Computed values

Formula  Space group  Case  Functional  Result
GaAlP2S8  P222  electron transport  HSE06 + SOC  Seebeck coefficient at 600 K and a carrier concentration of 1e+18 cm⁻³ -752 μV/K; Seebeck coefficient at 600 K and a carrier concentration of 1e+19 cm⁻³ -553 μV/K; Seebeck coefficient at 600 K and a carrier concentration of 1e+20 cm⁻³ -355 μV/K; Seebeck coefficient at 600 K and a carrier concentration of 1e+21 cm⁻³ -160 μV/K
CdSrBiAsO6  R3  -  HISS+SOC  theoretical electronic band gap 3.5 eV
ZnFe2GeN4  Pc  -  r2SCAN  density 5.65 g/cm^3; ΔE vs. competing phases 23 meV per atom; crystal binding energy relative to isolated atoms 4.45 eV per atom
CoSb2O4  P42/m  absolute temperature 300 K  r2SCAN+U  lattice contribution to the thermal conductivity 2.6 W m⁻¹ K⁻¹; isotopically pure κ_ph 2.7 W m⁻¹ K⁻¹; lattice thermal conductivity at a grain size of 100 nm 2.1 W m⁻¹ K⁻¹; lattice heat diffusivity 1.2 mm²/s; volumetric heat capacity at constant volume 2.14 MJ/(m³ K); heat-capacity-weighted mean anharmonic linewidth relative to frequency (%) 2.4